UCdO4 (Cmmm) was studied in r2SCAN, where its cell volume (Z = 2) equals 171.0 Å³.
Within rev-vdW-DF2, C14 ScOs2 is found to have a cell volume of 198.4 Å³ and a number of atoms in the cell of 12.
marcasite-type OsP2 (Pnnm, orthorhombic) was studied in r2SCAN, where its cell volume (6 atoms) equals 88.68 Å³.
Within HSE06+D3, C4Cl4S3 (P-1, triclinic) is found to have a cell volume (Z = 2) of 497.4 Å³ and a volume per atom of 22.61 Å³.
Within SevenNet-0 (machine-learned potential), GeZrO3 (Amm2) is found to have a cell volume (Z = 2) of 146.0 Å³.
GaB4AsP3Sb (P1, triclinic) was studied in HSE06, where its cell volume equals 145.8 Å³ and its number of formula units Z equals 1.
Within r2SCAN, PtAg (P-3m1, trigonal) is found to have a cell volume of 64.23 Å³, a number of formula units Z of 2 and a volume per atom of 16.06 Å³.
Within r2SCAN, NdCo3P2 (Pmmn, orthorhombic) is found to have a cell volume of 491.8 Å³ and a number of atoms in the cell of 36.
Within r2SCAN, CuHg2GaTe4 (I-4, tetragonal) is found to have a cell volume (Z = 2) of 497.3 Å³.
PtRhCuAl3 (Pmm2) was studied in PBEsol, where its cell volume (6 atoms) equals 96.23 Å³.
Ga6P3Sb2As (Pm, monoclinic) was studied in r2SCAN, where its cell volume equals 279.6 Å³ and its number of formula units Z equals 1.
NbV2Si6 (C222) was studied in PBEsol, where its cell volume (18 atoms) equals 236.7 Å³ and its volume per atom equals 13.15 Å³.